First-principles data

With r²SCAN, against HSE06's band edges, we obtain for a palladium dopant on an aluminum site (Pd_Al) in ordered Ga₀.₈₇₅Al₀.₁₂₅P (No. 216) a donor CTL below the CB minimum of 1.70 eV, an acceptor ionization energy ΔEA from the valence band edge of 0.82 eV and a depth of the deepest CTL from the closest band edge of 0.82 eV.